r2SCAN+D4 run on Ge₄As₂Te₇ (space group #166) finished: total spin moment per formula unit = 0.00 μB
r2SCAN+rVV10 run on Cs₃K₇Zn₄Sn₄Te₁₇ (space group #160) finished: magnetic moment = 0.00 μB per formula unit
r2SCAN+rVV10 run on AgBi₂GaO₅ (space group #2) finished: total magnetic moment per formula unit = 0.00 μ_B
r²SCAN run on Rh₃PS₄ (space group #9) finished: magnetic moment = 0.00 μB/formula unit